formula	space group	method	heat of formation [eV per atom]
AlLaZn	Ima2	r2SCAN meta-GGA	-0.47